DFT results

| crystal | space group | method | conduction-band effective mass [m_e] |
|---|---|---|---|
| C<sub>7</sub>H<sub>9</sub>N<sub>3</sub>O<sub>4</sub> | P-1 | r²SCAN+rVV10 | 5.30 |
| LiNbOsPb | F-43m | HSE06 | 0.43 |